| Compound | Space group | Theory | Result |
|---|---|---|---|
| CuAl2-type CuIn$_2$ | - | r2SCAN | unit-cell volume (Z = 4) 234.6 Å³ |
| Sr2Ag3In | Cm | r2SCAN | unit-cell volume (12 atoms) 319.1 Å³ |
| CaNiO3 | P63mc | r²SCAN+rVV10 | unit-cell volume (Z = 2) 110.2 Å³; volume per atom 11.02 Å³ |
| cobalt platinum nickel silicide (CoPtNi$_2$Si$_4$) | I4mm | r²SCAN+rVV10+SOC | unit-cell volume 190.2 Å³; number of formula units Z 2 |
| HfW15C16 | Fmm2 | r2SCAN | unit-cell volume (Z = 4) 1350 Å³ |
| (ClO$_2$F)(ClO$_3$F) | P2$_1$2$_1$2$_1$ | r²SCAN+rVV10 | unit-cell volume (Z = 4) 536.8 Å³ |
| AgScInAl | Pmmm | SCAN+rVV10 | unit-cell volume 75.77 Å³; number of atoms in the cell 4 |
| barium manganese ruthenium oxide (Ba$_3$Mn$_2$RuO$_9$) | R3m | r²SCAN+U | unit-cell volume (hexagonal axes, Z = 3) 602.6 Å³; volume per atom 13.39 Å³ |
| thallium mercury selenide (TlHg$_3$Se$_2$) | C2/m | r²SCAN+rVV10 | unit-cell volume 660.5 Å³; number of atoms in the cell 24 |
| yttrium scandium indium nitride (Y$_2$ScInN$_4$) | Pmmm | PBEsol | unit-cell volume 105.3 Å³; number of atoms in the cell 8 |
| holmium iridium germanide (HoIrGe$_2$) | Immm | r2SCAN | unit-cell volume (Z = 8) 599.7 Å³ |
| Cd3HgZn2Te6 | P3m1 | Stillinger-Weber (force field) | unit-cell volume 382.8 Å³; number of atoms in the cell 12 |
| Na2PbSnCl6 | R3 | r2SCAN | unit-cell volume (hexagonal axes, 30 atoms) 860.1 Å³; volume per atom 28.67 Å³ |
| Gd$_2$AsO$_2$ | I4/mmm | r2SCAN | unit-cell volume 187.8 Å³; number of formula units Z 2 |
| YAlN2 | P-6m2 | r2SCAN | unit-cell volume (4 atoms) 55.72 Å³ |
| intermetallic CsPt$_2$Zn$_2$ | I4/mmm | r²SCAN+rVV10 | unit-cell volume 210.5 Å³; number of atoms in the cell 10 |